First-principles data

formula & space group & functional & result \\
\hline
CoFe2CrO6 & No. 146 & r2SCAN+U & volume of the unit cell (hexagonal axes, 30 atoms) 289.2 Å³; volume per atom 9.640 Å³ \\
AgBr & No. 156 & hybrid DFT (HSE06) & volume of the unit cell 364.1 Å³; number of atoms in the cell 12 \\
CrPd4Pt3 & No. 71 & DFT (r2SCAN) & volume of the unit cell 237.9 Å³; number of formula units Z 2 \\
Ge2Si & No. 74 & DFT (PBEsol) & volume of the unit cell (Z = 4) 261.1 Å³ \\